Calculated properties

## ordered Mg0.5Zn0.5O in #33, temperature: 300, grain: 20
Boltzmann equation in PET-MAD, on a structure that the potential relaxed and DFT didn't results
mean lattice thermal conductivity in grains of 20 nm at 300 K by the Boltzmann equation in a learned potential: 6.07 W/(m K)